DFT results

Calculations on La2RhCuGe2 in P-6m2 with r2SCAN yield an interband contribution to ε2 at 0.5 eV of 34, an interband contribution to ε2 at 0.75 eV of 41, an interband contribution to ε2 at 1 eV of 48, an interband contribution to ε2 at 1.25 eV of 22, an interband contribution to ε2 at 1.5 eV of 21 and an interband contribution to ε2 at 2 eV of 8.1.
With r2SCAN, we obtain for CaIrGaAl3 in No. 51 an interband contribution to ε2 at 3 eV of 20 and an interband contribution to ε2 at 5 eV of 7.6.
With r²SCAN+rVV10, we obtain for Y4InS2 in Cmcm an interband contribution to ε2 at 0.5 eV of 43, an interband contribution to ε2 at 0.75 eV of 36, an interband contribution to ε2 at 1 eV of 22, an interband contribution to ε2 at 1.25 eV of 15, an interband contribution to ε2 at 1.5 eV of 12 and an interband contribution to ε2 at 2 eV of 13.
Calculations on TiIrPdCu in No. 216 with r2SCAN yield an interband contribution to ε2 at 3 eV of 22 and an interband contribution to ε2 at 5 eV of 8.4.
Calculations on ScIrSi in No. 189 with r2SCAN yield an interband contribution to ε2 at 0.5 eV of 25, an interband contribution to ε2 at 0.75 eV of 23, an interband contribution to ε2 at 1 eV of 18, an interband contribution to ε2 at 1.25 eV of 19, an interband contribution to ε2 at 1.5 eV of 16 and an interband contribution to ε2 at 2 eV of 17.
Calculations on Ca2NbNi3As4 in No. 115 with r2SCAN yield an interband contribution to ε2 at 3 eV of 11 and an interband contribution to ε2 at 5 eV of 9.3.
With r2SCAN, we obtain for La2Ni3RuGa4 in P-4m2 an interband contribution to ε2 at 0.5 eV of 65, an interband contribution to ε2 at 0.75 eV of 55, an interband contribution to ε2 at 1 eV of 47, an interband contribution to ε2 at 1.25 eV of 33, an interband contribution to ε2 at 1.5 eV of 26 and an interband contribution to ε2 at 2 eV of 20.
Calculations on RhAu2Sn4 in No. 12 with r2SCAN yield an interband contribution to ε2 at 3 eV of 14 and an interband contribution to ε2 at 5 eV of 5.0.